With r2SCAN+rVV10 shifted to the HSE06 gap, we obtain for C13H13NO4 (P-1) a real part of the refractive index at 589 nm with the electric field 26° off the b axis of 1.53, a refractive index (589 nm, 9° from c) of 1.96 and a n(589 nm) at 30° from the a axis of 1.99.